First-principles data

crystal & symmetry & method & conventional cell volume (Z = 2) [Å³] & volume per atom [Å³] \\
\hline
orthorhombic Li3Cl2Br & No. 71 & PBEsol & 209.2 & 17.43 \\